CsRbLi4BiSb in Pmm2 by vdW-DF2 → computed bandgap energy 0.4 eV
cubic NbV4Sn in F-43m, 119Sn Mössbauer effect by r²SCAN → isomer shift (IS) at the Sn site relative to CaSnO3 or SnO2 1.20 mm/s, nuclear quadrupole splitting of Sn 0.00 mm/s
orthorhombic KCuO2 (potassium cuprate(III)) in Cmcm, holes in the valence band by HSE06+SOC → S at carrier concentration 1e+18 cm⁻³ and T = 900 K 847 μV/K, S at carrier concentration 1e+19 cm⁻³ and T = 900 K 649 μV/K, S at carrier concentration 1e+20 cm⁻³ and T = 900 K 451 μV/K, S at carrier concentration 1e+21 cm⁻³ and T = 900 K 254 μV/K
orthorhombic Zr2AlSi2 in Immm by r²SCAN → free-carrier plasma frequency 4.14 eV, vF,rms 5.21 ×10⁵ m/s, product of resistivity and mean free path 16.4 ×10⁻¹⁶ Ω m², min. plasma freq. 3.46 eV, maximum plasma frequency 4.59 eV, resistivity × MFP along the best axis 14.5 ×10⁻¹⁶ Ω m²
Y4Ag2AuGa in R-3m by r²SCAN → minimum yttrium–silver bond distance d_min 3.09 Å, minimum yttrium–gold bond distance d_min 3.11 Å, minimum yttrium–gallium bond distance d_min 3.12 Å
tetragonal Hf2ZnSb3 in P-4m2 by r²SCAN → enthalpy of formation -0.5 eV atom⁻¹
alpha-chromium metal, +4.5% shear, axes [001] and [110] by PET-MAD-S 1.6 (machine-learned potential) → strain energy per atom 7.168 meV/atom, shear stress σs 4.445 GPa
Pb5ZrTi4O15 in Cmm2, Zr on Ti's site, site 4e at 0 0.3 0.45, in the growth that favours it most by r2SCAN with HSE06 band edges (remark: further charges may be stable) → defect formation energy of the +2 charge state for EF at the valence band edge 0.14 eV, defect formation energy of the 0 charge state for EF at the valence band edge 0.16 eV
θ-aluminum oxide, interstitial argon (Ar_{i}) diffusion, net charge 0 by HSE06 (remark: this method missed its lab check) → migration energy Em parallel to [0 1 0] 0.36 eV
rhombohedral Ti2Ru3As2 in R3m, C_{As} center, Wyckoff position 3a at (0, 0, 0.25), chemical potentials most favourable to the defect by r2SCAN with HSE06 band edges → E_form (EF at midgap) 3.33 eV
Li3AlP2 in Ibam by r²SCAN → mass density 1.856 g/cm3, mean nearest-neighbour distance 2.450 Å, a-axis lattice constant 5.498 Å, length of lattice vector b 12.47 Å, c-axis length 5.727 Å, mean first-shell distance at the Li site 2.748 Å; vs lab value: Li3AlP2 (orthorhombic): density 1.866 g/cm³ (calculated from X-ray cell)
rhombohedral V7Rh6 in R-3m by r²SCAN → V 3d contribution to N(EF) in states per eV per V atom 0.95, Rh 4d contribution to N(EF) in states per eV per Rh atom 0.39
monoclinic GaGeS3 in C2/m by r2SCAN+rVV10 shifted to the HSE06 gap → refractive index at 589 nm in a direction 20° from the a axis 2.63, refractive index for 589 nm light polarised parallel to the b-axis 2.74, n(589 nm) at 28° from c 2.75
tetragonal ZrO2 (100)/cubic Lu2O3 (110) heterojunction by r2SCAN+rVV10 with HSE06 band edges → valence band offset (film relative to the substrate) -0.174 eV, conduction band offset (film relative to the substrate) -0.198 eV
c-hafnium(IV) nitride, V_{Hf} center, μi fixed by the host's decomposition phases by r2SCAN with HSE06 band edges → defect formation energy of the +2 charge state for EF at the valence band edge 4.53 eV, defect formation energy of the +1 charge state for EF at the valence band edge 5.18 eV, defect formation energy of the 0 charge state for EF at the valence band edge 6.04 eV, defect formation energy of the -4 charge state for EF at the valence band edge 6.45 eV
monoclinic Sr2LaAgTe4 in P2/m by r2SCAN+rVV10 → hull distance 107 meV/atom, cohesive energy per atom 4.19 eV atom⁻¹, mass density 5.64 g/cm3, heat of formation with spin-orbit effects included -1.522 eV atom⁻¹
Sr2Mg17 in R-3m by r²SCAN → shortest Mg–Mg distance 3.02 Å, minimum strontium–magnesium bond distance d_min 3.68 Å
C8H4F3NO3 in Pnma by r2SCAN+rVV10 → hull distance 431 meV/atom, cohesive energy per atom 5.07 eV atom⁻¹, mass density 1.85 g/cm3
monoclinic Rb2MgPu2S6 in C2/m by r2SCAN+rVV10 → magnetic moment at the Pu site 4.01 μ_B
monoclinic CaHf(PO4)2 in C2/m, conduction electrons by HSE06+SOC → peak thermoelectric power factor per relaxation time at 300 K 5.1 ×10¹⁰ W/(m K² s), peak thermoelectric power factor per relaxation time at 600 K 15 ×10¹⁰ W/(m K² s), peak thermoelectric power factor per relaxation time at 900 K 23 ×10¹⁰ W/(m K² s)
(221)-oriented tetragonal SrPd4As2 surface in P4_2/mnm by r²SCAN → E_surf 1.0 J/m2
triclinic C14H24AuKN2O6S2 in P-1 by r2SCAN+rVV10 → enthalpy of formation -0.3 eV atom⁻¹
cubic CsBr (110)/cubic Dy2O3 (110) by r2SCAN+rVV10 → ideal work of separation 0.504 J/m2, closest atomic contact across the interface 2.88 Å, interfacial dipole -0.0592 eV
cubic CdZrCu4 in F-43m by r²SCAN → minimum optical phonon frequency ω_min at the Γ point (imaginary modes negative) 116.6 cm^-1
Mg2C in Fm-3m, +3% biaxial strain in the (001) plane, other dimensions held by r²SCAN → minimum optical phonon frequency ω_min at the Γ point (imaginary modes negative) 341.6 cm^-1, one-third of the trace of the high-frequency dielectric tensor 8.256, isotropically averaged refractive index n(λ → ∞) 2.873
(321)-oriented A15 Mo3Ir surface by r²SCAN → E_surf 3.0 J/m2
orthorhombic RbLiPu2S4 in Cmcm by r²SCAN → computed bandgap energy 0.2 eV
cubic VMnAl2 in F-43m by HISS → computed Eg^dir 0.630 eV
(101)-oriented tetragonal NiCu4 surface in I4/mmm, 9.9 Å thin film by r2SCAN+rVV10 (remark: doubtful: it includes the strain energy of another functional's geometry) → E_surf 2.3 J/m2
a-Si0.43La0.24Nb0.19Al0.14O1.905 by r2SCAN with HSE06's shift (remark: a learned potential made the glass) → computed E_Tauc 4.81 eV, n at 633 nm 1.798
rhombohedral BaMg2Ag4Zn in R-3m, Li_{Ag} center (13-fold site), 1 in every 16 substituted by r2SCAN+SOC (remark: doubtful: it includes the strain energy of another functional's geometry) → ΔE_sub -0.1 eV
rhombohedral Y2CBr2 in R-3m by HSE06 → computed monolayer bandgap Eg 1.61 eV